Calculated properties

Ba3Ga2Ge2 [C2/m]
functional: r²SCAN
real part of the dielectric function at 633 nm: 8.1
imaginary permittivity ε″ at 633 nm: 13

Nb6VRh [Pm-3]
functional: r²SCAN
real part of the dielectric function at 633 nm: -9.2
imaginary permittivity ε″ at 633 nm: 37

CaAg2Ga2 [P4/nmm]
functional: r²SCAN
real part of the dielectric function at 633 nm: -18
imaginary permittivity ε″ at 633 nm: 11

BaGaGe [P-6m2]
functional: r²SCAN
real part of the dielectric function at 633 nm: 11
imaginary permittivity ε″ at 633 nm: 13

Ba2Au3As [Fmmm]
functional: r²SCAN
real part of the dielectric function at 633 nm: 2.6
imaginary permittivity ε″ at 633 nm: 14

MoFeIr2 [I4/mmm]
functional: r²SCAN
real part of the dielectric function at 633 nm: 9.5
imaginary permittivity ε″ at 633 nm: 36

Ba3LaSe4 [Cmmm]
functional: r2SCAN+rVV10
real part of the dielectric function at 633 nm: 3.1
imaginary permittivity ε″ at 633 nm: 0.42

Mg5Al2 [C2/m]
functional: r²SCAN
real part of the dielectric function at 633 nm: -36
imaginary permittivity ε″ at 633 nm: 18

In5Te [Cm]
functional: r²SCAN
real part of the dielectric function at 633 nm: -18
imaginary permittivity ε″ at 633 nm: 24

CaLaAgSn [F-43m]
functional: r²SCAN
real part of the dielectric function at 633 nm: 7.9
imaginary permittivity ε″ at 633 nm: 17

ZrTi2Si [Cmcm]
functional: r²SCAN
real part of the dielectric function at 633 nm: -0.44
imaginary permittivity ε″ at 633 nm: 18

Ti3Rh2Ir [P4/mmm]
functional: r²SCAN
real part of the dielectric function at 633 nm: 4.6
imaginary permittivity ε″ at 633 nm: 24

Y2NiPtC [P4/mmm]
functional: r²SCAN
real part of the dielectric function at 633 nm: 1.2
imaginary permittivity ε″ at 633 nm: 19

MgRh2Sn4 [R-3m]
functional: r²SCAN
real part of the dielectric function at 633 nm: -4.4
imaginary permittivity ε″ at 633 nm: 12